Simulation summary

diamond (carbon), lithium interstitial (Li<sub>i</sub>) by HSE06 hybrid DFT (remark: further charges may be stable) => zero phonon line (hole capture at charge 0) 4.74 eV, relaxation energy (hole capture at charge 0) 1.38 eV, mean phonon energy (hole capture at charge 0) 78 meV, lower bound on the Huang Rhys factor (hole capture at charge 0) 17.6, classical barrier to nonradiative capture (hole capture at charge 0) 2.06 eV, emission peak if radiative (hole capture at charge 0) 3.36 eV
Ba<sub>2</sub>CuN<sub>2</sub>Ni<sub>2</sub> (Cmce) by r2SCAN meta-GGA => energy of formation -0.46 eV/atom
ordered Hg<sub>0.125</sub>Cd<sub>0.875</sub>Te (F-43m) by HSE06 + SOC => undoped Seebeck coefficient with scattering by density of states (600 K) -829 μV/K, undoped Seebeck coefficient with scattering by density of states (900 K) -550 μV/K
ordered VSe<sub>1.5</sub>S<sub>0.5</sub> (P-6m2) by r2SCAN + SOC => magnetic anisotropy constant -0.89 MJ/m³, magnetic anisotropy energy -0.33 meV per magnetic atom
InO<sub>6</sub>PZn<sub>2</sub> (C2/c), holes by r2SCAN + SOC => Seebeck coefficient at 600 K (doping 1e+18 per cm³) 783 μV/K, Seebeck coefficient at 600 K (doping 1e+19 per cm³) 584 μV/K, Seebeck coefficient at 600 K (doping 1e+20 per cm³) 386 μV/K, Seebeck coefficient at 600 K (doping 1e+21 per cm³) 192 μV/K
As<sub>4</sub>Bi<sub>3</sub>SbSe<sub>4</sub> (Cm) by GAM (remark: doubtful: it includes the strain energy of another functional's geometry) => energy of formation 0.00 eV/atom
AgAs<sub>2</sub>LaZn (P3m1), holes by HSE06 + SOC => highest power factor over relaxation time (with a coefficient of at least 100 microvolt per K, 300 K) 3.3 ×10¹⁰ W/(m K² s), highest power factor over relaxation time (with a coefficient of at least 100 microvolt per K, 600 K) 21 ×10¹⁰ W/(m K² s), highest power factor over relaxation time (with a coefficient of at least 100 microvolt per K, 900 K) 55 ×10¹⁰ W/(m K² s)
BiInO2(OH)2 (Cm) by r2SCAN+rVV10 => bulk modulus 85 GPa